Computed values

Bi2SnSe4 [I-4m2] by r2SCAN → cell volume V (Z = 2) 410.4 Å³
Cs2RbTaS2Se2 [Fmm2] by r2SCAN → cell volume V 1221 Å³, number of atoms in the cell 32, volume per atom 38.15 Å³
Pd4Zr3Ge4 [Immm] by r2SCAN → cell volume V (22 atoms) 374.7 Å³
TlCsI2 [R3m] by r2SCAN → cell volume V (hexagonal axes, 12 atoms) 608.6 Å³, volume per atom 50.71 Å³
Na3InO2 [Pmmm] by PBE → cell volume V (6 atoms) 108.1 Å³
Ca7YIr2 [Cm] by PBE → cell volume V 667.8 Å³, number of formula units Z 2
Ba2Pd4In3Bi [P-4m2] by r2SCAN → cell volume V (10 atoms) 251.9 Å³
MgTaRuIr [F-43m] by r2SCAN → cell volume V 242.3 Å³, number of atoms in the cell 16, volume per atom 15.14 Å³
Al3GaPN2As [Pm] by r2SCAN+D3(BJ) → cell volume V 121.4 Å³, number of atoms in the cell 8
ZrIrAuIn [F-43m] by TM → cell volume V (16 atoms) 289.0 Å³
Ta2ZrMg5N8 [P1] by r2SCAN → cell volume V 170.7 Å³, number of atoms in the cell 16, volume per atom 10.67 Å³
Ca2O2BrCl2 [C2/m] by PBEsol → cell volume V 292.5 Å³, number of formula units Z 2
AlGa5SbP5 [Cm] by PET-MAD-S 1.6 (machine-learned potential) → cell volume V (Z = 2) 518.1 Å³
Ga2AgLiS4 [I-4] by r2SCAN → cell volume V 332.3 Å³, number of formula units Z 2
AgNa3S2 [Ibam] by HSE06 → cell volume V 560.2 Å³, number of formula units Z 4
Au2Mg2Sr2Si3Ge [C2] by HSE12+SOC → cell volume V 412.5 Å³, number of atoms in the cell 20, volume per atom 20.62 Å³